Calculated properties

Crystal; Symmetry; Case; Method; Result
La3AgSiS7; P63; at 600 K; r2SCAN; "lattice thermal conductivity along the a axis 0.88 W m-1 K-1; phonon thermal conductivity along b 0.88 W m-1 K-1; κ_L along c 1.8 W m-1 K-1"
S2 Se1 Zn3; Cc; at 300 K; r2SCAN; "lattice thermal conductivity along the a axis 19 W m-1 K-1; phonon thermal conductivity along b 17 W m-1 K-1; κ_L along c 19 W m-1 K-1"
MoO2 (molybdenum(IV) oxide); Fm-3m; at 600 K; r2SCAN+U; "lattice thermal conductivity 19 W m-1 K-1; κ_L (isotopically pure) 20 W m-1 K-1; lattice contribution to the thermal conductivity with 100 nm grains 14 W m-1 K-1; lattice heat diffusivity 5.2 mm²/s; isochoric heat capacity Cv 3.75 MJ/(m³ K); heat-capacity-weighted mean anharmonic linewidth relative to frequency (%) 2.4"
Cr1 Na1 S1 Se1; R3m; at 600 K; r2SCAN; "lattice thermal conductivity 3.0 W m-1 K-1; κ_L (isotopically pure) 3.1 W m-1 K-1; lattice contribution to the thermal conductivity with 100 nm grains 2.6 W m-1 K-1; lattice heat diffusivity 1.4 mm²/s; isochoric heat capacity Cv 2.11 MJ/(m³ K); heat-capacity-weighted mean anharmonic linewidth relative to frequency (%) 3.1"
Cu1 Ir1 S4 Sn1; Imma; at 600 K; r2SCAN; "lattice thermal conductivity 3.3 W m-1 K-1; κ_L (isotopically pure) 3.3 W m-1 K-1; lattice contribution to the thermal conductivity with 100 nm grains 2.2 W m-1 K-1; lattice heat diffusivity 1.5 mm²/s; isochoric heat capacity Cv 2.14 MJ/(m³ K); heat-capacity-weighted mean anharmonic linewidth relative to frequency (%) 3.4"
monoclinic hafnium dioxide; P2_1/c; at 600 K; r2SCAN; "lattice thermal conductivity along the a axis 5.9 W m-1 K-1; phonon thermal conductivity along b 6.7 W m-1 K-1; κ_L along c 5.2 W m-1 K-1"
As1 In2 Sb1; P-4m2; at 600 K; r2SCAN+rVV10; "lattice thermal conductivity along the a axis 5.3 W m-1 K-1; phonon thermal conductivity along b 5.3 W m-1 K-1; κ_L along c 4.7 W m-1 K-1"
GdPtSb; F-43m; at 300 K; r2SCAN; "lattice thermal conductivity 4.0 W m-1 K-1; κ_L (isotopically pure) 4.1 W m-1 K-1; lattice contribution to the thermal conductivity with 100 nm grains 2.7 W m-1 K-1; lattice heat diffusivity 2.4 mm²/s; isochoric heat capacity Cv 1.66 MJ/(m³ K); heat-capacity-weighted mean anharmonic linewidth relative to frequency (%) 1.5"